{"compound": "TiPS", "space_group": "Immm", "method": "HISS+SOC", "cell volume [Å³]": 180.2, "number of formula units Z": 4, "volume per atom [Å³]": 15.02}
{"compound": "Cu1 Sb1 Se1 Te1", "space_group": "No. 160", "method": "GGA-PBEsol", "cell volume (hexagonal axes, 12 atoms) [Å³]": 311.0}
{"compound": "La2 Sr2 Zn1", "space_group": "No. 69", "method": "SevenNet-l3i5 (machine-learned potential)", "cell volume (Z = 4) [Å³]": 786.0}
{"compound": "K2VBr6", "space_group": "C2/m", "method": "r²SCAN+D3(BJ)-ATM", "cell volume (Z = 2) [Å³]": 536.4, "volume per atom [Å³]": 29.80}
{"compound": "TiFeCoIn", "space_group": "F-43m", "method": "PET-OMAD-S (machine-learned potential)", "cell volume (Z = 4) [Å³]": 213.1, "volume per atom [Å³]": 13.32}
{"compound": "H1 I1 K1 Na1", "space_group": "No. 99", "method": "GGA-PBE", "cell volume (Z = 1) [Å³]": 131.4}
{"compound": "Ag1 Al3 O5", "space_group": "No. 164", "method": "r²SCAN", "cell volume [Å³]": 718.6, "number of formula units Z": 8, "volume per atom [Å³]": 9.980}
{"compound": "Ag1 Cu1 Si1 Te4 Zn1", "space_group": "No. 82", "method": "LDA", "cell volume (16 atoms) [Å³]": 428.5}
{"compound": "Al4 As1 Bi2 Sb1", "space_group": "No. 111", "method": "PET-OMAD-S (machine-learned potential)", "cell volume [Å³]": 230.1, "number of formula units Z": 1}
{"compound": "Mg4 Sn1 Te5", "space_group": "No. 71", "method": "r²SCAN", "cell volume (20 atoms) [Å³]": 553.8, "volume per atom [Å³]": 27.69}
{"compound": "Dy3Cu2Ga3", "space_group": "Cmcm", "method": "r²SCAN", "cell volume (Z = 4) [Å³]": 634.9}
{"compound": "Hf1 Mo1 Zn4", "space_group": "No. 216", "method": "r²SCAN", "cell volume [Å³]": 353.5, "number of formula units Z": 4}
{"compound": "Co1 Mg1 Sn1", "space_group": "No. 129", "method": "PET-OMat-S (machine-learned potential)", "cell volume [Å³]": 110.5, "number of atoms in the cell": 6, "volume per atom [Å³]": 18.42}
{"compound": "Ge1 Si1", "space_group": "No. 187", "method": "Tersoff (force field)", "cell volume [Å³]": 85.12, "number of formula units Z": 2}
{"compound": "C1 N1 Ti1 V1", "space_group": "No. 123", "method": "GGA-PBEsol", "cell volume (Z = 1) [Å³]": 36.19, "volume per atom [Å³]": 9.049}
{"compound": "Al1 Ga1 Pd2 Sr1", "space_group": "No. 119", "method": "LDA", "cell volume (10 atoms) [Å³]": 190.9}